Formula & Symmetry & Method & Permittivity at 633 nm (ε1) & Permittivity at 633 nm (ε2) \\
\hline
Fe4Ir2InSi & P-4m2 & r2SCAN meta-GGA & -2.3 & 24 \\
BaCa4Si3 & P4/mmm & r2SCAN meta-GGA & 11 & 7.9 \\
Sr3Zn7Ga4 & C2/m & r2SCAN meta-GGA & -11 & 24 \\
Ag7Zn & Fm-3m & r2SCAN meta-GGA & -18 & 2.9 \\
Au2ZnSb & C2/m & r2SCAN meta-GGA & -23 & 19 \\
LaYTe2 & R3m & r²SCAN+rVV10 & -0.72 & 3.8 \\
CaPt4Sn & F-43m & r2SCAN meta-GGA & 4.9 & 32 \\
Sr2Mg4Ag3Zn & P-4m2 & r2SCAN meta-GGA & -17 & 7.1 \\
LaYAu4 & C2/m & r2SCAN meta-GGA & -1.0 & 14 \\
CaAgIn & Imm2 & r2SCAN meta-GGA & -10 & 20 \\
VFePd4 & Pmmm & r2SCAN meta-GGA & -5.0 & 37 \\
Lu2Pt & Pnma & r2SCAN meta-GGA & 3.6 & 18 \\
CaRh6Sn6 & Immm & r2SCAN meta-GGA & 1.3 & 17 \\
Ag7Au4Sb & C2/m & r2SCAN meta-GGA & -18 & 12 \\
FeCoNiAl & F-43m & r2SCAN meta-GGA & -1.8 & 20 \\
Sc2RhSi3 & Cm & r2SCAN meta-GGA & -1.0 & 21 \\